Task: estimate the DFT-LDA result for ordered HgSe0.75Te0.25 [Pmm2].
Answer: cell volume V 236.1 Å³ and number of atoms in the cell 8

Task: estimate the MACE-MPA-0+D3(BJ) (machine-learned potential) result for Sn2PbZnO6 [Cm].
Answer: unit cell volume 318.8 Å³ and number of atoms in the cell 20

Q: What does SevenNet-l3i5+D3(BJ) (machine-learned potential) give for InZnScO4 [R3m]?
A: The unit-cell volume (hexagonal axes) is 269.6 Å³ and the number of formula units Z is 3.

Q: What does r2SCAN meta-GGA give for ZnNiGe [F-43m]?
A: The cell volume V (Z = 4) is 174.8 Å³.

Q: What does r2SCAN meta-GGA give for ordered Sr0.5Ca0.5HfO3 [Imm2]?
A: The unit cell volume (20 atoms) is 265.4 Å³ and the volume per atom is 13.27 Å³.

Task: estimate the optPBE-vdW result for La3AuGa2 [P4/mmm].
Answer: unit cell volume (Z = 1) 163.0 Å³ and volume per atom 27.16 Å³

Task: estimate the HSE06 hybrid DFT result for Ba2Cl3Br [P-3m1].
Answer: conventional cell volume 183.3 Å³ and number of formula units Z 1

Q: What does optB88-vdW give for PbNa [P4/mmm]?
A: The unit-cell volume (Z = 1) is 57.37 Å³.

Task: estimate the MACE-MPA-0 (machine-learned potential) result for cotunnite-type ZrO2 [Pnma].
Answer: volume of the conventional unit cell 127.1 Å³ and number of atoms in the cell 12

Q: What does r2SCAN meta-GGA give for Ga2Co3Ta [P-3m1]?
A: The unit-cell volume is 75.06 Å³, the number of atoms in the cell is 6 and the volume per atom is 12.51 Å³.

Task: estimate the r2SCAN+rVV10 result for Cu2SiTe3 [Cc].
Answer: conventional cell volume 614.4 Å³, number of formula units Z 4 and volume per atom 25.60 Å³

Task: estimate the DFT (PBEsol) result for CaYIrZn [C2].
Answer: volume of the conventional unit cell (8 atoms) 177.6 Å³